Task: estimate the r²SCAN+rVV10 result for the KErTe$_2$(0001) [R-3m]/InSe(0001) [P-6m2] interface.
Answer: separation work 0.20 J m-2, minimum atom–atom distance between film and substrate 3.19 Å and interfacial dipole -1.88 eV

Q: What does r²SCAN give for SnY$_2$N (P6$_3$/mmc)?
A: The ρλ figure of merit along the worst transport axis is 102 ×10⁻¹⁶ Ω m².

Q: What does r²SCAN give for NbSr$_3$LiO$_6$ (R-3c)?
A: The incompressibility is 101 GPa.

Q: What does LDA give for SnNi$_6$Cr (P4/mmm) (+2% uniaxial strain along [001], other dimensions held)?
A: The magnetization M is 0.2 μ_B/atom.

Q: What does r²SCAN+rVV10 with HSE06 band edges give for H$_{\mathrm{i}}$ in ZrSe$_3$ (P2$_1$/m) (in the growth that favours it most) (remark: further charges may be stable)?
A: The defect formation energy with E$_F$ halfway between the VBM and CBM is 1.67 eV.

Task: estimate the r²SCAN+rVV10 result for the Lu(10-10) [P6$_3$/mmc]/MoO$_3$(100) [Pnma] interface.
Answer: minimum atom–atom distance between film and substrate 2.06 Å and interfacial dipole -2.91 eV

Q: What does GGA-PBEsol give for InSiCN (P3m1)?
A: The V/N is 12 Å³/atom.

Q: What does r²SCAN give for Zn$_9$Sr$_2$Ba (R-3m)?
A: The occupation n_5p per Ba atom is 6.0, the occupied Ba 5p band center relative to the Fermi level is -13.64 eV, the occupation n_3d per Zn atom is 10 and the occupied Zn 3d band center relative to the Fermi level is -7.34 eV.

Q: What does r²SCAN+rVV10 give for the TiAl$_3$(112) [I4/mmm]/Na(110) [Im-3m] interface?
A: The separation work is 1.02 J m-2, the minimum atom–atom distance between film and substrate is 2.94 Å and the work function of TiAl$_3$ minus that of Na is 1.27 eV.

Q: What does HSE give for Mn$_{\mathrm{Ti}}$ in Ti$_4$BaO$_9$ (Pmmn) (site 4e at 0.25 0.63 0.25) (remark: further charges may be stable)?
A: The photoluminescence linewidth at room temperature for recombination of a valence-band hole with the defect in charge state -1 is 0.78 eV.

Task: estimate the r²SCAN+U+rVV10 and HSE06 result for MoVO$_5$ (Cm).
Answer: elastic stiffness C46 1.0 GPa

Task: estimate the r²SCAN result for ErK$_2$IO$_6$ (R-3m).
Answer: ΔE(VB1–VB2) 0.37 eV